DFT results

DFT-r2SCAN run on Nb6InGa in Pm-3, +2.4% uniaxial strain along [111], other dimensions held finished: ⟨d_NN⟩ = 2.656 Å
DFT-r2SCAN run on Sn₂TiZr₅ in I4/mmm, strained +4.5% in shear between [001] and [110] finished: ⟨d_NN⟩ = 3.061 Å, d_min(Zr–first shell) = 3.061 Å, maximum distance from Zr to its first-shell neighbors = 3.202 Å